Calculated properties

Within rMS-RPBEl, Ta3W2 (I4/mmm, No. 139) is found to have a volume of the unit cell (10 atoms) of 168.7 Å³.

PtMoTe4 (C2/m, No. 12) was studied in rev-vdW-DF2, where its volume of the unit cell (12 atoms) equals 308.7 Å³.

Sr2PtSeO6 (C2/m) was studied in DFT (PBE), where its volume of the unit cell (20 atoms) equals 313.1 Å³.

Within MACE-MPA-0 (machine-learned potential), α-silicon nitride is found to have a volume of the unit cell (Z = 4) of 298.0 Å³.

Within r²SCAN+rVV10, Sr2Pt2I (P6_3/mmc, No. 194) is found to have a volume of the unit cell of 301.2 Å³, a number of atoms in the cell of 10 and a volume per atom of 30.12 Å³.

Within DFT (r2SCAN), Li3AlTe3 (Pm, No. 6) is found to have a volume of the unit cell of 750.7 Å³ and a number of atoms in the cell of 28.

NiAs-type titanium monoantimonide was studied in DFT (r2SCAN), where its volume of the unit cell (4 atoms) equals 88.20 Å³.

Na5Sr6Mg7 (P-3m1, No. 164) was studied in DFT (r2SCAN), where its volume of the unit cell (Z = 1) equals 640.4 Å³ and its volume per atom equals 35.58 Å³.

Sr2UZrO6 (P21/c) was studied in r²SCAN+U, where its volume of the unit cell equals 300.0 Å³ and its number of formula units Z equals 2.

Within r²SCAN+U+rVV10, CrVI6 (C2/c, No. 15) is found to have a volume of the unit cell of 1117 Å³, a number of formula units Z of 4 and a volume per atom of 34.91 Å³.

TiTaO4 (I4_1md, No. 109) was studied in r²SCAN+U, where its volume of the unit cell (24 atoms) equals 274.3 Å³.

As2STe2 (P2/m) was studied in rev-vdW-DF2, where its volume of the unit cell equals 256.2 Å³ and its number of formula units Z equals 2.

hcp cadmium (P6_3/mmc, No. 194) was studied in vdW-DF-cx, where its volume of the unit cell equals 42.30 Å³ and its number of atoms in the cell equals 2.

PdAu (P-6m2) was studied in DFT (r2SCAN), where its volume of the unit cell equals 32.48 Å³ and its number of atoms in the cell equals 2.

Hg3Se2Br2 (I2_13, No. 199) was studied in r²SCAN+rVV10, where its volume of the unit cell equals 814.8 Å³, its number of atoms in the cell equals 28 and its volume per atom equals 29.10 Å³.

Within DFT (PBEsol), Hg2SiS4 (I-42m, No. 121) is found to have a volume of the unit cell (14 atoms) of 336.1 Å³ and a volume per atom of 24.01 Å³.

Within r²SCAN+U+rVV10, MnWO3(SeO4) (C2/m, No. 12) is found to have a volume of the unit cell (Z = 4) of 522.4 Å³ and a volume per atom of 13.06 Å³.

wurtzite CdO (P63mc) was studied in DFT (r2SCAN), where its volume of the unit cell (Z = 2) equals 64.96 Å³.

LaFe2Si2 (I4/mmm, No. 139) was studied in RPBE, where its volume of the unit cell equals 167.7 Å³ and its number of atoms in the cell equals 10.

BaAu2GeSe2S2 (C2) was studied in r²SCAN+rVV10, where its volume of the unit cell equals 417.6 Å³ and its number of atoms in the cell equals 16.

Within revTPSS, Rh2Ag (P-3m1) is found to have a volume of the unit cell of 43.51 Å³ and a number of atoms in the cell of 3.

ZrWN2 (P4/mmm, No. 123) was studied in DFT (r2SCAN), where its volume of the unit cell (4 atoms) equals 44.12 Å³ and its volume per atom equals 11.03 Å³.

LiAlV4O6 (P-31m) was studied in r²SCAN+U, where its volume of the unit cell (Z = 1) equals 111.2 Å³ and its volume per atom equals 9.270 Å³.

Within HSEsol, Ag8In3Au (R3m, No. 160) is found to have a volume of the unit cell (hexagonal axes) of 688.0 Å³ and a number of atoms in the cell of 36.